Simulation summary

1. HgBeO2 (I-42d): hybrid DFT (HSE06) computed minimum vertical gap between the valence and conduction bands 1.67 eV, computed E_gap with SO coupling 1.32 eV, computed minimum direct band gap with spin-orbit coupling 1.63 eV
2. BaO₃Pd (No. 12): hybrid DFT (HSE06) computed minimum vertical gap between the valence and conduction bands 2.47 eV, computed E_gap with SO coupling 2.36 eV
3. AgNpO₅Se (No. 2): DFT (r2SCAN) computed minimum vertical gap between the valence and conduction bands 1.79 eV, computed E_gap with SO coupling 1.60 eV
4. CaLa₂Se₄ (No. 63): r²SCAN+rVV10 computed minimum vertical gap between the valence and conduction bands 1.65 eV
5. BaO₈S₂Te (No. 12): hybrid DFT (HSE06) computed minimum vertical gap between the valence and conduction bands 3.51 eV, computed E_gap with SO coupling 3.47 eV, computed minimum direct band gap with spin-orbit coupling 3.57 eV
6. HfO₆Sn₂Ti (No. 146): hybrid DFT (HSE06) computed minimum vertical gap between the valence and conduction bands 2.89 eV
7. GdI₆Tl₃ (No. 5): hybrid DFT (HSE06) computed minimum vertical gap between the valence and conduction bands 3.49 eV, computed E_gap with SO coupling 2.98 eV
8. BrI₃Li₄ (No. 31): hybrid DFT (HSE06) computed minimum vertical gap between the valence and conduction bands 5.53 eV, computed E_gap with SO coupling 5.19 eV, computed minimum direct band gap with spin-orbit coupling 5.19 eV
9. Mg₃O₄Zn (No. 221): hybrid DFT (HSE06) computed minimum vertical gap between the valence and conduction bands 5.37 eV
10. C18H12N2O2Pt (P21/c): hybrid DFT (HSE06) computed minimum vertical gap between the valence and conduction bands 2.41 eV, computed E_gap with SO coupling 2.23 eV, computed minimum direct band gap with spin-orbit coupling 2.37 eV
11. CuBeGaSe3 (Cm): hybrid DFT (HSE06) computed minimum vertical gap between the valence and conduction bands 1.79 eV, computed E_gap with SO coupling 1.79 eV
12. Zn3BeSe4 (I-42m): DFT (r2SCAN) computed minimum vertical gap between the valence and conduction bands 2.47 eV
13. Sr2CaRhO6 (P21/c): hybrid DFT (HSE06) computed minimum vertical gap between the valence and conduction bands 1.42 eV
14. Ag₄N₂O₂S (No. 33): hybrid DFT (HSE06) computed minimum vertical gap between the valence and conduction bands 1.88 eV, computed E_gap with SO coupling 1.88 eV
15. Bi₃Br₇Te (No. 156): hybrid DFT (HSE06) computed minimum vertical gap between the valence and conduction bands 3.05 eV, computed E_gap with SO coupling 1.84 eV, computed minimum direct band gap with spin-orbit coupling 2.13 eV
16. Al₃O₆Ru (No. 155): hybrid DFT (HSE06) computed minimum vertical gap between the valence and conduction bands 2.36 eV, computed E_gap with SO coupling 2.29 eV
17. diamond-cubic Ge (Fd-3m): hybrid DFT (HSE06) computed minimum vertical gap between the valence and conduction bands 0.77 eV, computed E_gap with SO coupling 0.66 eV
18. C₁₀H₈Cl₃NOS (No. 2): hybrid DFT (HSE06) computed minimum vertical gap between the valence and conduction bands 4.39 eV, computed E_gap with SO coupling 4.39 eV
19. In2Al3Sb5 (C2221): r²SCAN+rVV10 computed minimum vertical gap between the valence and conduction bands 1.27 eV
20. LiMnO₄Pb (No. 74): r²SCAN+U computed minimum vertical gap between the valence and conduction bands 0.99 eV, computed E_gap with SO coupling 0.92 eV
21. C₁₂H₁₂Cl₂N₂O₃ (No. 2): hybrid DFT (HSE06) computed minimum vertical gap between the valence and conduction bands 3.08 eV, computed E_gap with SO coupling 3.08 eV
22. Mn₃O₁₂Si₃V₂ (No. 2): hybrid DFT (HSE06) computed minimum vertical gap between the valence and conduction bands 2.99 eV
23. Br₄HgNa₂Zn (No. 121): hybrid DFT (HSE06) computed minimum vertical gap between the valence and conduction bands 4.18 eV, computed E_gap with SO coupling 3.64 eV
24. Co₃Li₅O₈ (No. 1): hybrid DFT (HSE06) computed minimum vertical gap between the valence and conduction bands 2.53 eV